First-principles data

compound, space group, theory, result
lutetium oxide chloride (LuOCl), R-3m, r²SCAN+rVV10, unit cell volume (hexagonal axes) 325.3 Å³; number of formula units Z 6; volume per atom 18.07 Å³
CaSnB, P-6m2, r2SCAN, unit cell volume (Z = 1) 60.36 Å³
Na2MgHgF6, R3, SevenNet-0 (machine-learned potential), volume of the conventional unit cell (hexagonal axes) 850.9 Å³; number of formula units Z 6
SrRh2SiAs, I4mm, SG4, unit cell volume 178.1 Å³; number of atoms in the cell 10
Al3BN2As2, Cm, HSE03, conventional cell volume 222.7 Å³; number of atoms in the cell 16
Ba2GeSiN4, I-4, PET-OMAD-S+D3(BJ) (machine-learned potential), unit cell volume 233.1 Å³; number of formula units Z 2
OsSe2, Pa-3, PBEsol, cell volume (12 atoms) 209.4 Å³
geversite (platinum diantimonide), -, AM05, volume of the conventional unit cell 268.7 Å³; number of formula units Z 4; volume per atom 22.39 Å³
CoNiSe3, R-3, optB88-vdW, "unit-cell volume (hexagonal axes, 30 atoms) 520.1 Å³"
Ba3Sr3Zn2CdSn3, Imm2, PET-OMAD-S (machine-learned potential), unit-cell volume 790.6 Å³; number of formula units Z 2
TiSnTaS6, P3m1, r²SCAN+rVV10, cell volume V 185.5 Å³; number of atoms in the cell 9
C12H14Cl8N2Sb2, P-1, r²SCAN+rVV10, volume of the conventional unit cell 541.9 Å³; number of formula units Z 1; volume per atom 14.26 Å³
UTiO4, C2/c, r2SCAN, volume of the unit cell (Z = 4) 291.6 Å³
ZnSiSbAs, I212121, r²SCAN+rVV10, conventional cell volume (Z = 4) 383.8 Å³
SrPdAg4, P-6m2, r2SCAN, cell volume V 124.9 Å³; number of formula units Z 1; volume per atom 20.82 Å³
GeSi3C3Sn, P3m1, GFN1-xTB (tight binding), unit cell volume 111.9 Å³; number of formula units Z 1
HfTiIr4, F-43m, PET-MAD-S 1.6 (machine-learned potential), conventional cell volume 390.0 Å³; number of formula units Z 4
Mg, Im-3m, PET-OMat-S (machine-learned potential), cell volume V 45.29 Å³; number of atoms in the cell 2
La3As2Bi, P-3m1, HISS, unit cell volume 190.6 Å³; number of atoms in the cell 6; volume per atom 31.76 Å³
Mg2ScO2(BO3), P2/m, r2SCAN, cell volume 182.2 Å³; number of atoms in the cell 18
HoMoO4Br, C2/m, r²SCAN+rVV10, volume of the conventional unit cell 482.7 Å³; number of atoms in the cell 28; volume per atom 17.24 Å³
Zn6S4SeTe, P3m1, Stillinger-Weber (force field), unit-cell volume (Z = 1) 264.3 Å³; volume per atom 22.02 Å³
gallium sesquitelluride (Ga2Te3), I41md, PET-OMat-S (machine-learned potential), volume of the unit cell (Z = 4) 745.0 Å³
Cu2Al2STe3, C2, r2SCAN, unit cell volume (16 atoms) 397.6 Å³; volume per atom 24.85 Å³
Hf3SnO8, Pmm2, PBEsol, unit cell volume (Z = 1) 132.0 Å³
cubic zirconium(IV) oxide, Fm-3m, PBEsol, unit cell volume 129.9 Å³; number of atoms in the cell 12
Cu2Al2SeTe3, C2, SevenNet-0 (machine-learned potential), unit cell volume 423.8 Å³; number of atoms in the cell 16
cubic Ca3NAs, -, WC, volume of the conventional unit cell (Z = 1) 104.5 Å³; volume per atom 20.91 Å³
Li4ZrS4, I-42m, LDA, volume of the unit cell 370.4 Å³; number of formula units Z 2; volume per atom 20.58 Å³
hcp Pd, P63/mmc, HSE06, unit cell volume (2 atoms) 29.99 Å³
Fe5Co6Pb, Immm, PBEsol, unit cell volume 285.0 Å³; number of atoms in the cell 24
Hg4SSeTe2, I-42m, Stillinger-Weber (force field), unit cell volume (16 atoms) 479.5 Å³